DFT results

crystal	space group	method	efficiency of a flat lens's zone at 532 nm [%]
tetragonal Al2CS	I-42d, No. 122	Meep, on r²SCAN with the gap of HSE06	62